DFT results

rev-vdW-DF2 run on NdRhBr [R-3m, no. 166] (remark: 4f moments left out) finished: total magnetic moment = 0.00 μB per formula unit
revTPSS run on Co2Al5 [P6_3/mmc, no. 194] finished: total magnetic moment = 0.00 μB per formula unit
r2SCAN meta-GGA run on NbBe12 [Fm-3c, no. 226] finished: total magnetic moment = 0.00 μB per formula unit
r2SCAN meta-GGA run on Co2NiCu [P2/m, no. 10] (remark: another spin order may be lower) finished: total magnetic moment = 4.21 μB per formula unit